Calculated properties

Ge1 La2 P1 (space group #63)
functional: r²SCAN+rVV10
remark: metallic, and in good metals electrons carry most of the heat
Pugh's ratio B/G: 1.77
compressional wave velocity: 4.68 km/s
transverse acoustic velocity: 2.66 km/s
mean acoustic wave velocity: 2.96 km/s
Debye temperature θ_D: 292 K
κ_L,min: 0.61 W/m·K

Fe2 Sc1 Si2 (space group #139)
functional: DFT-r2SCAN
remark: metallic, and in good metals electrons carry most of the heat
Pugh's ratio B/G: 2.13
compressional wave velocity: 6.64 km/s
transverse acoustic velocity: 3.57 km/s
mean acoustic wave velocity: 3.99 km/s
Debye temperature θ_D: 488 K
κ_L,min: 1.3 W/m·K

P2 Si1 Zr1 (space group #6)
functional: DFT-r2SCAN
remark: metallic, and in good metals electrons carry most of the heat
Pugh's ratio B/G: 1.37
compressional wave velocity: 7.30 km/s
transverse acoustic velocity: 4.44 km/s
mean acoustic wave velocity: 4.91 km/s
Debye temperature θ_D: 568 K
κ_L,min: 1.4 W/m·K

Sr2PtRuO6 (space group C2/m)
functional: DFT-r2SCAN
Pugh's ratio B/G: 2.75
compressional wave velocity: 5.29 km/s
transverse acoustic velocity: 2.62 km/s
mean acoustic wave velocity: 2.94 km/s
Debye temperature θ_D: 367 K
κ_L,min: 1.0 W/m·K

Ge4 Zr5 (space group #193)
functional: DFT-r2SCAN
remark: metallic, and in good metals electrons carry most of the heat
Pugh's ratio B/G: 1.52
compressional wave velocity: 5.81 km/s
transverse acoustic velocity: 3.44 km/s
mean acoustic wave velocity: 3.81 km/s
Debye temperature θ_D: 425 K
κ_L,min: 0.99 W/m·K

Pt2Ag5 (space group C2/m)
functional: DFT-r2SCAN
remark: metallic, and in good metals electrons carry most of the heat
Pugh's ratio B/G: 3.47
compressional wave velocity: 3.79 km/s
transverse acoustic velocity: 1.73 km/s
mean acoustic wave velocity: 1.95 km/s
Debye temperature θ_D: 228 K
κ_L,min: 0.62 W/m·K

Co5 Mn1 Zn2 (space group #139)
functional: DFT-r2SCAN
remark: metallic, and in good metals electrons carry most of the heat
Pugh's ratio B/G: 1.80
compressional wave velocity: 5.82 km/s
transverse acoustic velocity: 3.29 km/s
mean acoustic wave velocity: 3.66 km/s
Debye temperature θ_D: 480 K
κ_L,min: 1.3 W/m·K

Ca2YHfSb4 (space group P2/m)
functional: r²SCAN+rVV10
remark: metallic, and in good metals electrons carry most of the heat
Pugh's ratio B/G: 2.04
compressional wave velocity: 3.94 km/s
transverse acoustic velocity: 2.15 km/s
mean acoustic wave velocity: 2.39 km/s
Debye temperature θ_D: 232 K
κ_L,min: 0.48 W/m·K